DFT results

compound & case & method & remark & result \\
\hline
In₂AsP (110)/VRh interface & - & r2SCAN with HSE06 band edges & this method failed its lab check & n-type Schottky barrier -0.08 eV; p-type Schottky barrier 0.83 eV \\
Nb (110)/Zr-terminated SrZrO₃ (101) stack & - & r2SCAN+rVV10 with HSE06 band edges & - & n-type Schottky barrier 1.38 eV \\
TiSb₂ (101) [I4/mcm]/Y₂SiO₅ (201̄) [C2/c] contact & - & r2SCAN+rVV10 with HSE06 band edges & this method failed a lab check: a barrier's change between two metals on one substrate & n-type Schottky barrier 2.48 eV; p-type Schottky barrier 4.08 eV \\
Hf₃Ge₂ (110) [P4/mbm]/CaF₂ (111) [Fm3̄m] contact & - & r2SCAN+rVV10 with HSE06 band edges & this method failed a lab check: a barrier's change between two metals on one substrate & n-type Schottky barrier 2.23 eV; p-type Schottky barrier 7.26 eV \\
Co in place of Ni at the interface of NiSi2(110) on Si(110) & 1.59×10¹⁴ per cm² & r²SCAN & an idealized interface; this method failed its lab check & Schottky barrier height for electrons 0.34 eV; φ_B,p 0.44 eV \\
Pm-3m NiAl(110) on Pnma SnSe(100) & - & r2SCAN+rVV10 with HSE06 band edges & this method failed a lab check: a barrier's change between two metals on one substrate & n-type Schottky barrier 0.50 eV; p-type Schottky barrier 0.48 eV \\
Pt (100) [Fm3̄m]/TlCl (110) [Pm3̄m] contact, fit 3 & - & r2SCAN+rVV10 with HSE06 band edges & this method failed a lab check: a barrier's change between two metals on one substrate & n-type Schottky barrier 0.685 eV; p-type Schottky barrier 1.58 eV \\
Pt₆Si₅ (001) [P2₁/m]/GeSe (100) [Pnma] contact & - & r2SCAN+rVV10 with HSE06 band edges & this method failed a lab check: a barrier's change between two metals on one substrate & n-type Schottky barrier 0.541 eV; p-type Schottky barrier 0.790 eV \\
AlSb (001)/Mo₃Si interface & - & r2SCAN with HSE06 band edges & this method failed a lab check: a barrier's change between two contacts on one III–V crystal; this method failed a lab check: a barrier's change between two nitrides or other such compounds on Si or Ge & n-type Schottky barrier 0.92 eV; p-type Schottky barrier 0.65 eV \\
Ti₂InN (0001) [P6₃/mmc]/InSe (0001) [P6̄m2] contact & - & r2SCAN+rVV10 with HSE06 band edges & this method failed a lab check: a barrier's change between two metals on one substrate & n-type Schottky barrier 0.594 eV; p-type Schottky barrier 0.507 eV \\
DyH₂ (111) [Fm3̄m]/CdSe (110) [F4̄3m] contact & - & r2SCAN+rVV10 with HSE06 band edges & this method failed a lab check: a barrier's change between two metals on one substrate; 4f levels left out & n-type Schottky barrier -0.33 eV; p-type Schottky barrier 1.72 eV \\
Pt₂Si (112) [I4/mmm]/BaTiO₃ (112̄0) [R3m] contact & - & r2SCAN+rVV10 with HSE06 band edges & this method failed a lab check: a barrier's change between two metals on one substrate & n-type Schottky barrier 0.19 eV; p-type Schottky barrier 3.48 eV \\
HfGe on N-terminated diamond(001) & - & r2SCAN with HSE06 band edges & this method failed its lab check & n-type Schottky barrier 4.27 eV; p-type Schottky barrier 1.03 eV \\
NbGa₃ (101) [I4/mmm]/ZnS (101̄0) [P6₃mc] [4H polytype] contact & - & r2SCAN+rVV10 with HSE06 band edges & this method failed a lab check: a barrier's change between two metals on one substrate & n-type Schottky barrier 1.77 eV; p-type Schottky barrier 1.67 eV \\
interfacial Cl interstitial, ZrSi₂(010) on Si(001) & 1.69×10¹⁴ atoms/cm² & HSE06 & another sort of site lies lower; a lone dopant may differ; an idealized interface; the same calculation in r2SCAN failed its lab check & Schottky barrier height for electrons 0.51 eV; φ_B,p 0.64 eV \\
ZrRuSi on diamond(001) & - & r2SCAN with HSE06 band edges & this method failed its lab check & n-type Schottky barrier 4.01 eV; p-type Schottky barrier 1.28 eV \\